Zr3TiCo4Ge4 (No. 6), uniaxial [100] strain of +2.4% by r²SCAN => lattice constant a 6.626 Å, lattice constant b 3.870 Å, lattice constant c 7.065 Å, density 7.770 g/cm³, mean distance to the nearest neighbour 2.475 Å, shortest distance from Zr to its first shell of neighbours 2.677 Å
GeSb2Se4 (No. 166) by r2SCAN+rVV10 (remark: has imaginary modes; without LO-TO splitting) => top optical phonon 210 cm-1
CrP2S6 (No. 146), T = 300 K by r2SCAN+rVV10 => median speed (heat carriers along the worst direction) 1.6 km/s, median lifetime (heat carriers along the worst direction) 30 ps
CaLaCu3 (No. 63) by r²SCAN => resistivity times mean free path along worst axis 22.1 ×10⁻¹⁶ Ω m²
InAlO3 (No. 161), -1% (0001) biaxial strain by r²SCAN => static permittivity 12.3
YIrIn5 (No. 123), (001) surface, top layer 2 In, then Ir and, on the other side, top layer YIn, then 2 In by r²SCAN => mean surface energy 0.95 J/m², mean tensile surface stress averaged over directions 1.4 N/m
LaSc2In3 (No. 123) by r²SCAN => interband ε2 (3 eV) 14, interband ε2 (5 eV) 9.4
Zn0.0625Mg0.9375S0.5625Se0.4375/ZnxCd1−xSe (x = 0.5), coherently strained to (001)-oriented InP by HSE06 + spin-orbit coupling => electron barrier from the first layer into the second -0.974 eV, hole barrier from the first layer into the second -0.951 eV, calculated first layer's gap 3.676 eV, calculated second layer's gap 1.751 eV
RuSi(100) [P2_13] on Ca4As2O(001) [I4/mmm] by r2SCAN+rVV10 => work of separation 2.32 J/m², shortest distance across 2.48 Å, interface dipole 1.41 eV
PrAlO3 (R-3c), (11-20) surface, 5.3 Å film by GGA-PBEsol => surface ionization energy 3.38 eV
C6H10FNO4 (P-1) by r2SCAN+rVV10 => electrons per atom (filled shells, N 2p) 3.8, band centre from the valence band top (filled shells, N 2p) -4.63 eV, electrons per atom (filled shells, F 2p) 5.3, band centre from the valence band top (filled shells, F 2p) -4.54 eV
MgZn3C4N8 (No. 166) by HSE06 => volume 10.8 Å³/atom
LiMo2O3(PO4)2 (No. 11) by r2SCAN+U => energy above hull 3 meV/atom, density 3.60 g/cm³
RuSi(110) [P2_13] on ScAlN2(010) [Pmc2_1] [wurtzite (10-10)] by r2SCAN+rVV10 => work of separation 3.12 J/m², shortest distance across 1.74 Å, interface dipole 3.32 eV
KCa7Si3O12F3 (No. 159) by r²SCAN => nearest neighbours (Si–O) 1.63 Å, nearest neighbours (Ca–F) 2.29 Å, nearest neighbours (Ca–O) 2.29 Å, nearest neighbours (K–F) 2.65 Å
Ta4ZnAlN2 (No. 187) by HSEsol => density of states within about 0.2 eV of the Fermi level 0.300 states/eV per atom
Ca2Ag3Au2 (No. 12) by r²SCAN => resistivity times mean free path along worst axis 17.9 ×10⁻¹⁶ Ω m²
Y8ZnGe3Te4 (No. 166) by r2SCAN+rVV10 => mean Bader charge (Y) 1.70 e, mean Bader charge (Zn) -1.56 e, mean Bader charge (Ge) -2.11 e, mean Bader charge (Te) -1.42 e
Sr2Zr7O16 (No. 148) by HSE06 => calculated least direct gap 5.83 eV, calculated band gap with spin-orbit coupling 5.67 eV
Y3WO7 (No. 20), neutral O vacancy defect (v_O) (site 2 of 5), 44-atom cell, μi = μi(pure element) by GGA-PBEsol => defect formation energy 2.68 eV
Na3Ba3Bi2As (P-62m) by r2SCAN+rVV10 => quadrupole coupling size (Ba) 39.1 MHz, highest NQR line (Ba) 19.6 MHz, field gradient Vzz (Bi) -14.3 ×10²¹ V/m², field gradient's asymmetry (Bi) 0.00, quadrupole coupling size (Bi) 146 MHz, highest NQR line (Bi) 24.3 MHz
KLiSn2Cl6 (No. 1) by r2SCAN+rVV10 => mean Bader basin volume (K) 21.4 Å³, mean Bader basin volume (Li) 3.8 Å³, mean Bader basin volume (Sn) 27.7 Å³, mean Bader basin volume (Cl) 33.6 Å³
Ca2B2O5 (No. 14), electrons by r2SCAN + spin-orbit coupling => Seebeck coefficient at 300 K (doping 1e+18 per cm³) -413 μV/K, Seebeck coefficient at 300 K (doping 1e+19 per cm³) -221 μV/K, Seebeck coefficient at 300 K (doping 1e+20 per cm³) -73 μV/K
Rb3CrF6 (No. 225) by r2SCAN+U => energy above hull 13 meV/atom, density 3.80 g/cm³
Li15Pd4 (No. 220), dilute Bi solute by r²SCAN (remark: it replaces Pd) => heat of solution at saturation 0.50 eV, change of volume 18.7 Å³ per solute atom
Hf2AuP (No. 166) by r²SCAN => energy of formation -0.91 eV/atom
Mg2In9Bi (No. 123), Mg-site Ca (Ca_Mg), 1 in every 4 substituted by vdW-DF2 (remark: doubtful: it includes the strain energy of another functional's geometry) => substitution energy -1.36 eV
Pd6CuIn (No. 123) by r²SCAN => electrons per atom (filled shells, In 5p) 1.9, band centre from the Fermi level (filled shells, In 5p) -3.72 eV
MgCdZnSe3 (No. 44), (010) surface, 4.2 Å slab by PET-OMat-S (machine-learned potential) => surface energy 0.27 J/m2
Cd3GeO5 (No. 129) by r²SCAN => electron mass (in the ab plane) 0.22 m_e, electron mass (along c) 0.21 m_e
Ca4Ta3NbN8 (No. 166) by isotropic Eliashberg theory in r2SCAN => superconducting temperature by isotropic Eliashberg theory 17.9 K
KNiScF6 (No. 74) by r2SCAN+U => distance to the next valence band of its spin 0.08 eV